Calculated properties

r2SCAN gives Sc6Rh7Al16 (Fm-3m) a shear modulus of 75.8 GPa, a Young's modulus of 192 GPa, a Poisson ratio of 0.27, a density of 5.08 g/cm³, a hydrostatic bulk modulus of 139 GPa and a universal anisotropy index of 0.37.